Simulation summary

Crystal, Symmetry, Case, Theory, Remark, Result
IrMoO5, #38, -, DFT-LDA, -, density of states within about 0.2 eV of the Fermi level 0.287 states/eV per atom
A15 V3Si, Pm-3n, +1% uniaxial strain along [110], hybrid DFT (HSE06), "doubtful: the average over energy may be far from the value at the Fermi level itself, and can even change the other way", density of states within about 0.2 eV of the Fermi level 0.878 states/eV per atom
NaAu3SnTe4, #215, -, SCAN, doubtful, density of states within about 0.2 eV of the Fermi level 0.518 states/eV per atom
LaCu2AsP, I4mm, on the lattice of LaRu2AsP, rev-vdW-DF2, -, density of states within about 0.2 eV of the Fermi level 0.357 states/eV per atom
Zr2TaCN, #5, -, r²SCAN-L, -, density of states within about 0.2 eV of the Fermi level 0.344 states/eV per atom
PdCoPt4, #47, -, GAM, -, density of states within about 0.2 eV of the Fermi level 1.213 states/eV per atom; spin polarisation near the Fermi level -57.61 %; largest spin moment on one atom 2.204 μB
ZrGe, Pnma, -2.25% biaxial strain in the (001) plane, DFT-LDA, -, density of states within about 0.2 eV of the Fermi level 0.237 states/eV per atom
Cr2FeAl, Pmmm, "+2.4% biaxial strain in the (001) plane, other dimensions held", DFT (PBEsol), doubtful, "density of states within about 0.2 eV of the Fermi level 0.876 states/eV per atom; mean Fermi velocity 2.182 10⁵ m/s; spin polarisation near the Fermi level -73.52 %; largest spin moment on one atom 1.549 μB; energy relative to the unstrained cell 17.99 meV/atom; mean in-plane stress, positive in tension 9.895 GPa"